Computed values

MgIrSn intermetallic in F-43m was studied in DFT (r2SCAN), where its net magnetic moment equals 0.00 μB per formula unit.
Within r²SCAN+rVV10, zinc-blende MgSe in F-43m is found to have a magnetic moment of 0.00 μB per formula unit.